Task: estimate the r²SCAN result for Ga₃Ir₄ScY₂ (#115).
Answer: distance to the convex hull 70 meV per atom, cohesion energy 5.78 eV per atom, electronic density of states at the Fermi level N(E_F) 0.52 per eV per atom, γ_band 12.3 mJ/(mol K²), density 10.75 g/cm³ and DFT+SOC formation energy -0.833 eV per atom

Q: What does PBEsol+DMFT give for GeMn₂Si (#4) (under biaxial strain of +1.6% in the (001) plane)?
A: The Sommerfeld coefficient γ is 29.304 mJ/(mol K²).